Ca2Mg(CO3)3 (P-3c1), (10-14) surface / band alignment in G0W0 (on r²SCAN's bands) / G0W0 ionization potential of the most stable surface 8.73 eV / EA (G0W0, most stable surface) -0.09 eV